r2SCAN+rVV10 gives Pd2InF8 (C2/m) an elastic stiffness constant C44 of 10.1 GPa, an elastic stiffness constant C55 of 15.4 GPa, an elastic stiffness constant C66 of 19.8 GPa, an elastic stiffness constant C15 of -21.6 GPa, an elastic stiffness constant C25 of 2.0 GPa and an elastic stiffness constant C35 of -11.0 GPa.

r2SCAN shifted to the HSE06 gap predicts that Sr2Bi2O5 (P2_1/m) has a direct optical absorption onset E_onset at 1 μm⁻¹ of 3.37 eV, a computed E_onset − E_g of 0.16 eV, a direct optical absorption onset E_onset at 10 μm⁻¹ of 3.45 eV, a direct-transition absorption coefficient α(589 nm) of 0.00 per μm and an ideal PCE at 0.5 μm absorber thickness (direct transitions only) of 1.9 %.